First-principles data

Crystal & Symmetry & Theory & Result \\
\hline
tetragonal scheelite BiVO4 & I41/a & DFT-HSE06 & unit cell volume 304.2 Å³; number of formula units Z 4 \\
LiCuBi & F$\bar{4}$3m & DFT-PBEsol & unit cell volume 245.8 Å³; number of formula units Z 4; volume per atom 20.48 Å³ \\